Calculated properties

## BiInSn2Te4 in I-4m2, tin-119 Mössbauer spectra
r2SCAN+rVV10 results
average isomer shift relative to CaSnO3 or SnO2: 3.42 mm/s